Computed values

We ran hybrid DFT (HSE06) on zirconium replacing scandium (Zr_Sc) in ScTbRb2Te4 (P2/m) (remark: 4f levels left out) and found that its (+/0) charge transition level above the VBM is 1.14 eV and its (+/0) charge transition level below the CBM is 0.57 eV.

We ran hybrid DFT (HSE06) on a tellurium vacancy (V_Te) in SnSrTeO6 (P312) and found that its (3+/2+) charge transition level above the VBM is 0.58 eV, its (3+/2+) charge transition level below the CBM is 4.01 eV, its (-/2-) charge transition level above the VBM is 3.20 eV, its (-/2-) charge transition level below the CBM is 1.39 eV, its (2-/3-) charge transition level above the VBM is 4.01 eV and its (2-/3-) charge transition level below the CBM is 0.59 eV.

When an oxygen vacancy (V_O) in TiSi2O6 (C2/c) (8f lattice site located at 0.14, 0.49, 0.96) is calculated with DD-RSH-CAM, the (2+/+) charge transition level above the VBM is 4.08 eV, the (2+/+) charge transition level below the CBM is 3.37 eV and the (+/0) charge transition level above the VBM is 6.45 eV.

When chromium replacing mercury (Cr_Hg) in Hg3Se2Cl2 (I2_13) is calculated with DD-RSH-CAM (remark: further charges may be stable), the (2+/+) charge transition level above the VBM is 0.24 eV and the (2+/+) charge transition level below the CBM is 3.30 eV.

When a platinum vacancy (V_Pt) in alpha-PtO2 (P6_3mc) is calculated with r²SCAN+rVV10 with HSE06 band edges (remark: further charges may be stable), the (0/-) charge transition level above the VBM is 0.84 eV, the (0/-) charge transition level below the CBM is 2.21 eV, the (-/2-) charge transition level above the VBM is 2.41 eV, the (-/2-) charge transition level below the CBM is 0.64 eV, the (2-/3-) charge transition level above the VBM is 2.99 eV and the (2-/3-) charge transition level below the CBM is 0.05 eV.

When a native sulfur interstitial (S_i) in InPS4 (I-4) is calculated with r²SCAN with HSE06 band edges, the (2+/+) charge transition level above the VBM is 0.69 eV, the (2+/+) charge transition level below the CBM is 2.81 eV, the (+/0) charge transition level above the VBM is 0.78 eV, the (+/0) charge transition level below the CBM is 2.71 eV, the (0/2-) charge transition level above the VBM is 2.89 eV and the (0/2-) charge transition level below the CBM is 0.61 eV.

We ran r²SCAN with HSE06 band edges on antisite hafnium on the silicon sublattice (Hf_Si) in HfSrSi3O9 (P-6c2) and found that its (+/0) charge transition level above the VBM is 1.00 eV, its (+/0) charge transition level below the CBM is 5.55 eV, its (0/-) charge transition level above the VBM is 6.19 eV, its (-/2-) charge transition level above the VBM is 6.20 eV and its (-/2-) charge transition level below the CBM is 0.34 eV.

We ran DFT (r2SCAN) on carbon replacing oxygen (C_O) in amorphous Zr2Al2O7 (mean value for the sites sampled) (remark: the same calculation in HSE06 failed its lab check; a learned potential made the glass) and found that its (0/2-) charge transition level above the VBM is 2.66 eV, its (2+/-) charge transition level above the VBM is 2.31 eV and its (+/2-) charge transition level above the VBM is 2.55 eV.

We ran r²SCAN with HSE06 band edges on erbium replacing magnesium (Er_Mg) in BeMgSe2 (I-42d) (remark: further charges may be stable; 4f levels left out) and found that its (+/0) charge transition level above the VBM is 3.09 eV and its (+/0) charge transition level below the CBM is 0.56 eV.

When cobalt replacing titanium (Co_Ti) in Ti3Ca2O8 (C2/m) (Wyckoff site 2a, x = 0, y = 0, z = 0) is calculated with r²SCAN with HSE06 band edges (remark: further charges may be stable), the (+/0) charge transition level above the VBM is 1.10 eV, the (+/0) charge transition level below the CBM is 3.31 eV, the (0/-) charge transition level above the VBM is 2.12 eV, the (0/-) charge transition level below the CBM is 2.29 eV, the (-/2-) charge transition level above the VBM is 3.42 eV and the (-/2-) charge transition level below the CBM is 1.00 eV.

We ran hybrid DFT (HSE06) on oxygen replacing fluorine (O_F) in AsSF (P2_1/m) (remark: further charges may be stable) and found that its (0/-) charge transition level above the VBM is 0.91 eV and its (0/-) charge transition level below the CBM is 2.53 eV.

When Pr on Nb's site in B-Nb2O5 (C2/c) is calculated with hybrid DFT (HSE06) (remark: further charges may be stable; 4f levels left out), the (2+/2-) charge transition level above the VBM is 1.63 eV and the (2+/2-) charge transition level below the CBM is 2.44 eV.

We ran r²SCAN with HSE06 band edges on a selenium vacancy (V_Se) in BeAg2SiSe4 (I-4) and found that its (2+/0) charge transition level above the VBM is 0.55 eV, its (2+/0) charge transition level below the CBM is 1.89 eV, its (0/-) charge transition level above the VBM is 2.02 eV, its (0/-) charge transition level below the CBM is 0.42 eV, its (-/2-) charge transition level above the VBM is 2.29 eV and its (-/2-) charge transition level below the CBM is 0.15 eV.

We ran r²SCAN with HSE06 band edges on Be on B's site in KCa4(BO3)3 (Ama2) (site 4b at 0.25 0.33 0.82) and found that its (+/0) charge transition level above the VBM is 0.91 eV, its (+/0) charge transition level below the CBM is 5.57 eV, its (0/-) charge transition level above the VBM is 0.95 eV and its (0/-) charge transition level below the CBM is 5.54 eV.

We ran r²SCAN+rVV10 with HSE06 band edges on interstitial Te in Mg2TeSe (Cm) and found that its (2+/0) charge transition level above the VBM is 0.79 eV and its (2+/0) charge transition level below the CBM is 2.22 eV.

We ran r²SCAN with HSE06 band edges on Er on Ba's site in Ba2ZnF6 (I4/mmm) (remark: 4f levels left out) and found that its (+/-) charge transition level above the VBM is 5.38 eV and its (+/-) charge transition level below the CBM is 1.96 eV.